DFT results

With HSEsol, we obtain for ordered PbSe₀.₅Te₀.₅ [R3̄m] (remark: doubtful: it includes the strain energy of another functional's geometry) an energy relative to the ordered Imma structure of -13.87 meV atom⁻¹.